| crystal | symmetry | case | method | remark | result |
|---|---|---|---|---|---|
| rhombohedral RuAuF6 | R-3m | - | r2SCAN | doubtful | electron effective mass m* 2.41 m_e |
| trigonal LaScNi2Ge2 | P-3m1 | - | r2SCAN | metallic, and in good metals electrons carry most of the heat | K/G 1.73; longitudinal sound velocity v_L 5.35 km s⁻¹; shear sound velocity 3.05 km s⁻¹; average sound velocity 3.39 km s⁻¹; Debye temperature 385 K; κ_L,min 0.92 W/m-K |
| trigonal KPdScCl6 | P312 | - | r2SCAN+rVV10 | - | theoretical minimum vertical gap between the valence and conduction bands 1.51 eV |
| MgB2C2 | Cmce | holes | HSE06 with spin–orbit coupling | - | S (900 K, doping 1e+18 cm⁻³) 755 uV/K; S (900 K, doping 1e+19 cm⁻³) 557 uV/K; S (900 K, doping 1e+20 cm⁻³) 359 uV/K; S (900 K, doping 1e+21 cm⁻³) 166 uV/K |